Calculated properties

## Sn2S3Te (space group C2/m)
r2SCAN+D3(BJ) results
cell volume (24 atoms): 615.5 Å³

## tetragonal GeBiGaS4 (space group I-4m2)
PET-OMat-S (machine-learned potential) results
cell volume: 311.5 Å³
number of atoms in the cell: 14
volume per atom: 22.25 Å³

## orthorhombic ordered In0.8Al0.2P0.6Sb0.4 (space group Imm2)
r²SCAN results
cell volume (20 atoms): 561.9 Å³
volume per atom: 28.10 Å³

## orthorhombic Al2Ga2PSb3 (space group Amm2)
GGA-PBEsol results
cell volume: 426.1 Å³
number of formula units Z: 2
volume per atom: 26.63 Å³